crystal  symmetry  system  method  remark  result
Mn3Rb2S4  Ibam  -  r2SCAN+rVV10  -  ∂Eg/∂p -58.4 meV/GPa; calculated dE_g/d ln V 1.88 eV; calculated logarithmic volume derivative of the minimum direct bandgap 2.15 eV; fractional change in magnetic moment per fractional change in volume 0.21; incompressibility K 32.2 GPa
rutile TiO2  P42/mnm  Rh on Ti's site  HSE06  -  E(0/1+) - E_VBM 0.78 eV; E_CBM - E(0/1+) 2.62 eV; E(1-/0) - E_VBM 1.17 eV; E_CBM - E(1-/0) 2.23 eV; E(2-/1-) - E_VBM 3.17 eV; E_CBM - E(2-/1-) 0.23 eV
In2Pd2AgAu  P3m1  under biaxial strain of +1% in the (0001) plane  PBEsol  -  V/N 17.3 A^3/atom
GaCa5  P4/mmm  -  PBEsol  -  bulk elastic modulus 22 GPa
Ca2YbB2O6  C2/m  -  r2SCAN  -  number of electrons in occupied 5d states per Yb atom 1.0; normalized first moment of the occupied Yb 5d projected density of states about EF -7.52 eV; normalized first moment of the occupied Yb 4f projected density of states about EF -0.14 eV; number of electrons in occupied 2p states per B atom 1.1; normalized first moment of the occupied B 2p projected density of states about EF -8.72 eV
GaScNa2Cs4F12  R-3m  -  r2SCAN  -  EFG asymmetry parameter η at the Ga site 0.00; Ga quadrupolar coupling magnitude 4.11 MHz; Ga NQR frequency ν_NQR (highest line) 2.06 MHz
zinc sulfate  Cmcm  -  HSE06  -  calculated minimum direct band gap 6.30 eV; calculated electronic band gap Eg with SOC included 5.89 eV
Xe (111) covered by LuNbO4 (010)  -  -  r2SCAN+rVV10 with HSE06 band edges  -  valence band offset ΔEv (positive if lower in Xe) -0.56 eV; conduction band offset ΔEc (positive if lower in Xe) -2.32 eV
In2Zr4CP  P-3m1  -  r2SCAN  -  plasma energy 2.98 eV; vF,rms 3.74 ×10⁵ m/s; resistivity–mean free path product (ρλ) 23.9 ×10⁻¹⁶ Ω m²; lowest free-carrier plasma energy 2.01 eV; largest intraband plasma frequency 3.36 eV; resistivity–mean free path product along the best axis 18.9 ×10⁻¹⁶ Ω m²
PdSrSi2  Cmcm  -  MS1  -  average DOS within approximately ±0.2 eV of the Fermi level 0.401 states/eV per atom
GaCo6Mn5  Cmmm  (010) facet, top layer MnCo2Ga, then Mn2Co2  r2SCAN  -  E_vac − EF 4.61 eV
AgRbF2  R-3m  -  LDA  -  E_form -1.85 eV per atom
Ni2CuSrF8  Cmmm  -  r2SCAN+U  -  Pugh ratio (K/G) 3.04; P-wave velocity VP 5.20 km/s; transverse speed of sound 2.49 km/s; average speed of sound 2.80 km/s; Debye temperature 353 K; minimum lattice thermal conductivity κ_min 1.0 W/m-K
Cu5Ge2Te7  C2  -  r2SCAN+rVV10  -  first-neighbor distance r(Cu–Te) 2.53 angstrom; first-neighbor distance r(Ge–Te) 2.62 angstrom
hexagonal perovskite rubidium nickel chloride  -  (21-30) facet, top layer Cl, then Cl, Rb and Cl, from the bulk band edges  r2SCAN+U  -  surface ionisation energy 7.10 eV
NiPr2  C2/m  -  r2SCAN  -  V/N 27.7 A^3/atom
Y2Ni3PdP4  P-4m2  -  r2SCAN  -  single-crystal elastic constant C11 216 GPa; single-crystal elastic constant C12 111 GPa; single-crystal elastic constant C13 113 GPa; single-crystal elastic constant C33 251 GPa; single-crystal elastic constant C44 77.1 GPa; single-crystal elastic constant C66 49.0 GPa
Mg3TeO6  R-3  C on O's site, site 18f at 0.03 0.2 0.4, in the growth that favours it most  r2SCAN with HSE06 band edges  further charges may be stable  formation energy (EF = Eg/2) 7.03 eV
Pd6MgTe  P4/mmm  -  r2SCAN  -  average Mg Bader charge 1.61 e; average Pd Bader charge -0.34 e; average Te Bader charge 0.43 e
Pu2Cs2Cl7  Cmmm  -  r2SCAN+rVV10  -  calculated VBM–CBM gap 0.00 eV
Zn4Au4Ca3  Immm  -  r2SCAN  -  optical absorption per unit volume of a small spherical particle in water between 400 and 700 nm 26 μm²/μm³; optical absorption per unit volume of a small spherical particle in water between 700 and 1350 nm 3.3 μm²/μm³
NiMn2O8  P-3  isolated sheet, layer number N = 1  LDA+U+SOC  -  surface electron affinity 7.10 eV
Rh2GaAl  P4/mmm  -  r2SCAN  -  principal EFG component Vzz at the Al site 0.31 ×10²¹ V/m²; EFG asymmetry parameter η at the Al site 0.00; Al quadrupolar coupling magnitude 1.11 MHz; Al NQR frequency ν_NQR (highest line) 0.333 MHz
ThRb2F6  P-62m  temperature: 300 K  r2SCAN  -  wavenumber below which modes carry 50% of the heat in a polycrystal with 100 nm grains 60 cm^-1; wavenumber below which modes carry 90% of the heat in a polycrystal with 100 nm grains 226 cm^-1